{"compound": "Ca2PbBr6", "space_group": "C2/m", "method": "vdW-DF2", "unit-cell volume (Z = 2) [Å³]": 661.8, "volume per atom [Å³]": 36.77}
{"compound": "CaSrHf2O6", "space_group": "P4/mmm", "method": "r²SCAN", "remark": "doubtful", "volume of the conventional unit cell [Å³]": 136.5, "number of atoms in the cell": 10}
{"compound": "Rb3NiSn4", "space_group": "Pmmn, no. 59", "method": "GGA-PBE", "unit cell volume (Z = 2) [Å³]": 626.9}
{"compound": "orthorhombic caesium lead bromide", "space_group": "Pnma, no. 62", "method": "PET-OMAD-S (machine-learned potential)", "unit cell volume [Å³]": 732.2, "number of atoms in the cell": 20}